Simulation summary

According to r2SCAN meta-GGA, YCmS3 (Cmcm) has a spacing between the uppermost valence band and the next one of like spin of 0.31 eV.
According to r2SCAN+U, SrFeTe2O6 (C2/c) has a spacing between the uppermost valence band and the next one of like spin of 1.12 eV.
At the r2SCAN meta-GGA level, PaCuLiS3 (P2_1/m) shows a spacing between the uppermost valence band and the next one of like spin of 0.09 eV.
At the r2SCAN+rVV10 level, Sn2PuNaTe4 (P2/m) shows a spacing between the uppermost valence band and the next one of like spin of 0.16 eV.
According to r2SCAN+U, BaCoP2O8 (C2/m) has a spacing between the uppermost valence band and the next one of like spin of 0.03 eV.
At the r2SCAN meta-GGA level, VPdSrO5 (P-1) shows a spacing between the uppermost valence band and the next one of like spin of 0.01 eV.
According to r2SCAN+U, Cs2USBr5 (I4mm) has a spacing between the uppermost valence band and the next one of like spin of 0.00 eV.
According to r2SCAN meta-GGA, NiCu4Si2S7 (P1) has a spacing between the uppermost valence band and the next one of like spin of 0.10 eV.
At the r2SCAN+U level, NiKPO4 (Pna2_1) shows a spacing between the uppermost valence band and the next one of like spin of 0.00 eV.
At the r2SCAN+U level, Li4CoPoO6 (C2) shows a spacing between the uppermost valence band and the next one of like spin of 0.16 eV.
According to r2SCAN+U, MnGdGe2O7 (Cmme) has a spacing between the uppermost valence band and the next one of like spin of 0.14 eV.
At the r2SCAN meta-GGA level, Np3LiNa4N8 (R-3m) shows a spacing between the uppermost valence band and the next one of like spin of 0.04 eV.
According to r2SCAN+U, CoCa2F6 (P2_1/c) has a spacing between the uppermost valence band and the next one of like spin of 0.00 eV and an energy spacing ΔE between the α- and β-spin valence-band tops of 0.75 eV.
At the r2SCAN+U level, coffinite (USiO4) shows a spacing between the uppermost valence band and the next one of like spin of 0.15 eV.
According to r2SCAN meta-GGA, NpPdCdO6 (P-31c) has a spacing between the uppermost valence band and the next one of like spin of 0.00 eV.
According to r2SCAN meta-GGA, FeCu2SiSe4 (I-42m) has a spacing between the uppermost valence band and the next one of like spin of 0.00 eV.
At the r2SCAN+U level, VNbEu2O6 (P2_1/c) shows a spacing between the uppermost valence band and the next one of like spin of 0.07 eV.
At the r2SCAN+U level, MnLi3SbO6 (C2) shows a spacing between the uppermost valence band and the next one of like spin of 0.01 eV.
According to r2SCAN+rVV10, Mg3MnSe4 (P-43m) has a spacing between the uppermost valence band and the next one of like spin of 0.00 eV.
According to r2SCAN+U, Ce3CCl5 (C2/c) has a spacing between the uppermost valence band and the next one of like spin of 0.00 eV and an energy spacing ΔE between the α- and β-spin valence-band tops of 0.71 eV.
At the r2SCAN+rVV10 level, CuRb2ICl3 (Aea2) shows a spacing between the uppermost valence band and the next one of like spin of 0.08 eV.
According to r2SCAN+U, MnRb2F5 (P4/mmm) has a spacing between the uppermost valence band and the next one of like spin of 1.57 eV.
At the r2SCAN+rVV10 level, UNa5Te5 (C2/m) shows a spacing between the uppermost valence band and the next one of like spin of 0.00 eV.
At the r2SCAN meta-GGA level, Re2La5O12 (C2/m) shows a spacing between the uppermost valence band and the next one of like spin of 0.03 eV.